DFT results

| compound | symmetry | method | remark | result |
|---|---|---|---|---|
| SrMnIn2 | I4/mmm | MACE-MPA-0 (machine-learned potential) | not the ground state | volume of the unit cell 428.0 Å³; number of atoms in the cell 16 |
| silver subfluoride (Ag2F) | P-3m1 | r²SCAN+rVV10 | - | volume of the unit cell (3 atoms) 43.50 Å³; volume per atom 14.50 Å³ |
| InGa5PAs5 | Pmm2 | DFT-PBEsol | - | volume of the unit cell (12 atoms) 276.8 Å³; volume per atom 23.06 Å³ |
| delta-Ni5Ga3 | - | HSE12s | - | volume of the unit cell (16 atoms) 183.4 Å³; volume per atom 11.46 Å³ |
| RaZn(CO3)2 | R-3 | DFT-r2SCAN | - | volume of the unit cell (hexagonal axes) 380.4 Å³; number of formula units Z 3 |
| Al5AsSb4 | R3m | DFT (LDA) | - | volume of the unit cell (hexagonal axes) 824.9 Å³; number of formula units Z 3; volume per atom 27.50 Å³ |
| In5PAsSb3 | R3m | DFT-PBEsol | - | volume of the unit cell (hexagonal axes, 30 atoms) 942.5 Å³; volume per atom 31.42 Å³ |
| Ba3NiO4 | R-3c | DFT-r2SCAN | - | volume of the unit cell (hexagonal axes, 48 atoms) 885.6 Å³; volume per atom 18.45 Å³ |
| AuN2Te | P-1 | r²SCAN+D3(BJ) | - | volume of the unit cell (8 atoms) 205.3 Å³ |
| rhombohedral perovskite barium titanium oxide | - | HSE06+D3 | - | volume of the unit cell (hexagonal axes, Z = 3) 186.3 Å³; volume per atom 12.42 Å³ |
| cobalt monogermanide (CoGe) | Pm-3m | DFT (LDA) | - | volume of the unit cell 23.15 Å³; number of atoms in the cell 2 |
| T′-Sm2CuO4 | I4/mmm | r²SCAN+U | - | volume of the unit cell 183.5 Å³; number of formula units Z 2 |
| Cs2Ba2TeO6 | C2/m | DFT-r2SCAN | - | volume of the unit cell 493.5 Å³; number of formula units Z 2; volume per atom 22.43 Å³ |
| LiAl3Ti2O9 | P3 | DFT-r2SCAN | - | volume of the unit cell 275.1 Å³; number of atoms in the cell 30 |
| CsCl-type MnZn | - | DFT-PBE | - | volume of the unit cell 27.60 Å³; number of formula units Z 1 |
| Li4Al2SbTe2I3 | P-4m2 | r²SCAN+rVV10 | - | volume of the unit cell (Z = 1) 365.8 Å³ |